Simulation summary

SiGe [P6₃mc]
functional: PET-MAD-S 1.6 (machine-learned potential)
volume of the conventional unit cell: 171.3 Å³
number of formula units Z: 4